Calculated properties

## Al2Ge2O7 [C2/c], Ge_Al center
DD-RSH-CAM results
(−/+) thermodynamic transition level above the valence band edge: 6.25 eV
(−/+) thermodynamic transition level below the conduction band edge: 1.69 eV

## t-BaSnF4, H_i center
DFT-HSE06 results
(−/+) thermodynamic transition level above the valence band edge: 2.76 eV
(−/+) thermodynamic transition level below the conduction band edge: 1.64 eV

## Ag2MgSiS4 [I-4], Al_Mg center
DFT-HSE06 results
remark: further charges may be stable
(0/+) thermodynamic transition level above the valence band edge: 2.87 eV
(0/+) thermodynamic transition level below the conduction band edge: 0.06 eV

## TiGeO4 [P2_1/c], Al_Ge center
DFT-HSE06 results
(−/+) thermodynamic transition level above the valence band edge: 0.32 eV
(−/+) thermodynamic transition level below the conduction band edge: 2.90 eV

## Al2SiTe [I-42d], V_Te center
DD-RSH-CAM results
(0/2+) thermodynamic transition level above the valence band edge: 0.73 eV
(0/2+) thermodynamic transition level below the conduction band edge: 0.92 eV

## m-ZrO2, N_O center, atomic position 4e: 0.43, 0.17, 0.66
r2SCAN with HSE06 band edges results
remark: further charges may be stable
(−/0) thermodynamic transition level above the valence band edge: 2.04 eV
(−/0) thermodynamic transition level below the conduction band edge: 3.17 eV

## La2MoO6 [I41/acd], interstitial O
DFT-HSE06 results
(0/2+) thermodynamic transition level above the valence band edge: 0.97 eV
(0/2+) thermodynamic transition level below the conduction band edge: 3.03 eV
(2−/0) thermodynamic transition level above the valence band edge: 2.40 eV
(2−/0) thermodynamic transition level below the conduction band edge: 1.60 eV

## Bi3B5O12 [Pnma], V_O center, crystallographic site 4c, frac. coords. [0.34, 0.25, 0.15]
DD-RSH-CAM results
(0/2+) thermodynamic transition level above the valence band edge: 3.31 eV
(0/2+) thermodynamic transition level below the conduction band edge: 2.60 eV
(−/0) thermodynamic transition level above the valence band edge: 4.69 eV
(−/0) thermodynamic transition level below the conduction band edge: 1.22 eV
(2−/−) thermodynamic transition level above the valence band edge: 4.72 eV
(2−/−) thermodynamic transition level below the conduction band edge: 1.19 eV

## Hg4BeSe5 [I-4], Br_Se center, crystallographic site 2c, frac. coords. [0, 0.5, 0.25]
DFT-HSE06 results
(0/+) thermodynamic transition level above the valence band edge: 0.62 eV
(0/+) thermodynamic transition level below the conduction band edge: 0.00 eV

## cubic Sc2O3 [Ia-3], (N_O–Mg_Sc) defect complex
DFT-HSE06 results
(−/0) thermodynamic transition level above the valence band edge: 2.28 eV
(−/0) thermodynamic transition level below the conduction band edge: 3.42 eV
(2−/−) thermodynamic transition level above the valence band edge: 2.84 eV
(2−/−) thermodynamic transition level below the conduction band edge: 2.86 eV

## BaMg5As4 [P-3m1], Mg_i center
r2SCAN with HSE06 band edges results
remark: further charges may be stable
(+/2+) thermodynamic transition level above the valence band edge: 1.32 eV
(+/2+) thermodynamic transition level below the conduction band edge: 0.06 eV
(0/+) thermodynamic transition level above the valence band edge: 1.37 eV
(0/+) thermodynamic transition level below the conduction band edge: 0.02 eV

## CsSbF4 [Pbam], H_i center
DD-RSH-CAM results
(−/+) thermodynamic transition level above the valence band edge: 4.85 eV
(−/+) thermodynamic transition level below the conduction band edge: 3.26 eV

## stannite Cu2CdGeSe4 [I-42m], In on Cd's site
r2SCAN with HSE06 band edges results
(0/+) thermodynamic transition level above the valence band edge: 0.84 eV
(0/+) thermodynamic transition level below the conduction band edge: 0.01 eV

## Na5Pr4Si4O16F [I-4], H_i center
r2SCAN with HSE06 band edges results
remark: 4f levels left out
(−/+) thermodynamic transition level above the valence band edge: 4.09 eV
(−/+) thermodynamic transition level below the conduction band edge: 2.15 eV

## Ag2HgSnTe3S [Cm], Sr on Ag's site
r2SCAN+rVV10 with HSE06 band edges results
(0/+) thermodynamic transition level above the valence band edge: 0.55 eV
(0/+) thermodynamic transition level below the conduction band edge: 0.01 eV

## Al2GeSe [I-42d], Ge_i center
r2SCAN with HSE06 band edges results
(+/2+) thermodynamic transition level above the valence band edge: 0.74 eV
(+/2+) thermodynamic transition level below the conduction band edge: 1.07 eV
(0/+) thermodynamic transition level above the valence band edge: 1.02 eV
(0/+) thermodynamic transition level below the conduction band edge: 0.79 eV
(2−/0) thermodynamic transition level above the valence band edge: 1.66 eV
(2−/0) thermodynamic transition level below the conduction band edge: 0.15 eV